Calculated properties

r²SCAN+rVV10 run on Cs3RuCl7 (No. 127) finished: magnetic moment = 0.00 μB/formula unit
DFT-r2SCAN run on Pr4Th6H6Se15 (P63/m) (remark: 4f moments left out) finished: magnetic moment = 0.00 μB/formula unit
DFT-r2SCAN run on Mn4CoCSb4 (No. 87) finished: magnetic moment = 14.59 μB/formula unit
DFT-r2SCAN run on Ni13Pd3B (No. 166) finished: magnetic moment = 8.88 μB/formula unit
DFT-r2SCAN run on Sn4B2O11 (No. 30) finished: magnetic moment = 0.00 μB/formula unit
r²SCAN+U run on Mn2CrCl6 (No. 58) finished: magnetic moment = 0.00 μB/formula unit
DFT-r2SCAN run on Na2Sr6Rh (No. 225) finished: magnetic moment = 0.38 μB/formula unit
DFT-r2SCAN run on La2CoSn2 (No. 12) finished: magnetic moment = 0.00 μB/formula unit